Simulation summary

orthorhombic AuVB [Cmcm, no. 63], (010)-oriented surface, sites: 1 | RPA, on RPBE's structures | adsorption energy ΔE_ads of H at the random-phase approximation (RPA) level: -0.10 eV